Ag8SiS6 (space group Pna2_1) was studied in DFT (r2SCAN), where its bulk modulus equals 50.0 GPa.
Within DFT (r2SCAN), InSbP4O14 (space group Pna2_1) is found to have a bulk modulus of 63.3 GPa.
Within DFT (r2SCAN), AgPdV2S4 (space group P-3m1) is found to have a bulk modulus of 65.4 GPa.
AuPS4 (space group P-1) was studied in r²SCAN+rVV10, where its bulk modulus equals 8.9 GPa.
Ti3Zr5Pb8O24 (space group Pm) was studied in DFT (r2SCAN), where its bulk modulus equals 109 GPa.
K3SbS4 (space group Cmc21) was studied in r²SCAN+rVV10, where its bulk modulus equals 19.2 GPa.
Nb3Ca13Si8O36 (space group P1) was studied in DFT (r2SCAN), where its bulk modulus equals 101 GPa.